Simulation summary

With HSE06 hybrid DFT, we obtain for BaSrSn2N4 in I-4 a cell volume V of 283.9 Å³ and a number of formula units Z of 2. With GFN1-xTB (tight binding), we obtain for In5P2As3 in Cm a cell volume V of 548.1 Å³ and a number of formula units Z of 2. With r2SCAN+rVV10, we obtain for the mercury zinc telluride Hg3ZnTe4 in I-42m a cell volume V of 526.6 Å³, a number of formula units Z of 2 and a volume per atom of 32.91 Å³. Calculations on YSc2N3 in Cmcm with MACE-MPA-0 (machine-learned potential) yield a cell volume V (Z = 4) of 305.2 Å³. Calculations on the yttrium cobalt tin germanide YCo4Sn2Ge4 in I-42m with SevenNet-l3i5 (machine-learned potential) yield a cell volume V (Z = 2) of 367.6 Å³ and a volume per atom of 16.71 Å³. With EAM (force field), we obtain for intermetallic Ta2W3Ti2 in R-3m a cell volume V (hexagonal axes, 21 atoms) of 354.8 Å³. Calculations on ordered Mg0.5Zn0.5O in P3m1 with r2SCAN+rVV10 yield a cell volume V of 46.88 Å³ and a number of atoms in the cell of 4. With r2SCAN meta-GGA, we obtain for TlCuTc2O8 in C2/m a cell volume V of 391.4 Å³, a number of atoms in the cell of 24 and a volume per atom of 16.31 Å³. With r2SCAN+SOC, we obtain for intermetallic Ta10CuPd in P-1 a cell volume V (12 atoms) of 207.6 Å³ and a volume per atom of 17.30 Å³. With optB86b-vdW, we obtain for GeAs2Se4 in R-3m a cell volume V (hexagonal axes) of 478.2 Å³ and a number of formula units Z of 3. With MACE-MPA-0 (machine-learned potential), we obtain for intermetallic Pt3Cd3Sn2 in Pm (remark: doubtful: it relaxed to a cell whose proportions differ from the given one's by over 8%) a cell volume V (8 atoms) of 164.0 Å³. With r2SCAN meta-GGA, we obtain for the yttrium ruthenium germanide Y2RuGe2 in C2/m a cell volume V (Z = 4) of 412.6 Å³. Calculations on the strontium calcium molybdenum oxide Sr2CaMoO6 in Fm-3m with DFT (PBEsol) yield a cell volume V of 555.1 Å³, a number of atoms in the cell of 40 and a volume per atom of 13.88 Å³. With DFT (PBEsol), we obtain for HgInPSe in R3m a cell volume V (hexagonal axes) of 323.7 Å³ and a number of atoms in the cell of 12. Calculations on TiCoNi2Ge2 in P4mm with HISS yield a cell volume V (6 atoms) of 82.03 Å³. Calculations on the calcium cobalt niobium nitride CaCoNb2N4 in Cmcm with r2SCAN meta-GGA yield a cell volume V (32 atoms) of 358.7 Å³. With DFT (PBEsol), we obtain for Cu6S2HCl in C2 a cell volume V of 277.0 Å³, a number of atoms in the cell of 20 and a volume per atom of 13.85 Å³. With SevenNet-l3i5 (machine-learned potential), we obtain for Ti2GeSi3 in P2/c a cell volume V of 174.9 Å³ and a number of formula units Z of 2. Calculations on intermetallic LiPdCu in P3m1 with r2SCAN meta-GGA yield a cell volume V (Z = 2) of 78.18 Å³. With r2SCAN meta-GGA, we obtain for CsHF in C2/m a cell volume V (12 atoms) of 282.7 Å³. With r2SCAN meta-GGA, we obtain for Li4MgReO6 in C2 a cell volume V (24 atoms) of 214.3 Å³. Calculations on Pt3Se2Te4 in Cm with r2SCAN+D3(BJ) yield a cell volume V of 422.5 Å³ and a number of formula units Z of 2. With revTPSS, we obtain for MgB2C2 in Pnnm a cell volume V (Z = 2) of 91.98 Å³. With r2SCAN meta-GGA, we obtain for Li2BeH4 (lithium tetrahydroberyllate) in R-3 a cell volume V (hexagonal axes, 126 atoms) of 1695 Å³.